First-principles data

According to r²SCAN, GeTiO₄ in Pmmm, #47 has a volume of the conventional unit cell of 118.7 Å³, a number of formula units Z of 2 and a volume per atom of 9.888 Å³. According to WC, RhPbO₃ in P6₃/mmc, #194 has a volume of the conventional unit cell (Z = 2) of 132.1 Å³. According to r²SCAN, Tb3Ga2 in I4/mcm has a volume of the conventional unit cell of 2018 Å³ and a number of formula units Z of 16. At the rev-vdW-DF2 level, SnKBr₂F in P2₁/m, #11 shows a volume of the conventional unit cell (Z = 2) of 273.6 Å³. At the GGA-PBEsol level, Pd₆MnZr in P4/mmm, #123 shows a volume of the conventional unit cell of 120.0 Å³, a number of atoms in the cell of 8 and a volume per atom of 15.00 Å³. At the HSE level, Bi₃Ni₂In₄Ag₂Sb in C2, #5 shows a volume of the conventional unit cell of 537.8 Å³ and a number of formula units Z of 2. According to MACE-MPA-0 (machine-learned potential), CaMgO4 in P21/c has a volume of the conventional unit cell (Z = 2) of 138.7 Å³. At the GGA-PBE level, TiLi₈GeO₈ in Amm2, #38 shows a volume of the conventional unit cell of 360.6 Å³, a number of atoms in the cell of 36 and a volume per atom of 10.02 Å³. At the r²SCAN level, cubic lead fluoride shows a volume of the conventional unit cell of 207.6 Å³ and a number of atoms in the cell of 12. According to GGA-PBE, alpha-aluminum has a volume of the conventional unit cell of 65.85 Å³ and a number of atoms in the cell of 4. At the HSE level, ZnHgMgTe₃ in Imm2, #44 shows a volume of the conventional unit cell of 391.6 Å³ and a number of formula units Z of 2. According to GGA-PBEsol, NiSn4 in Ccce has a volume of the conventional unit cell (20 atoms) of 444.4 Å³ and a volume per atom of 22.22 Å³. At the PET-MAD-S 1.6 (machine-learned potential) level, AgAlGeS4 in I-4 shows a volume of the conventional unit cell (14 atoms) of 318.3 Å³. At the r2SCAN+rVV10 level, CaSiSe₃ in C2/c, #15 shows a volume of the conventional unit cell of 1046 Å³ and a number of formula units Z of 8. According to HSE12s+SOC, Co2GaGe2 in P-3m1 has a volume of the conventional unit cell (Z = 1) of 65.63 Å³. According to WC, Cd₂CaCs₂S₄ in C2/m, #12 has a volume of the conventional unit cell (18 atoms) of 507.1 Å³.